Computed values

| Formula | Symmetry | Functional | Result |
|---|---|---|---|
| Na2Ga4Th4N5 | P-3m1 | r2SCAN+rVV10 | volume of the unit cell (15 atoms) 303.6 Å³ |
| Tl₃OAt | P6₃/mmc | HSE06 | unit cell volume (Z = 2) 312.0 Å³; volume per atom 31.20 Å³ |